Calculated properties

r2SCAN gives Mg4SnSi (space group R-3m) a rms displacement along one axis at 0 K (Mg) of 0.061 Å, a rms displacement along one axis at 0 K (Sn) of 0.039 Å and a rms displacement along one axis at 0 K (Si) of 0.055 Å.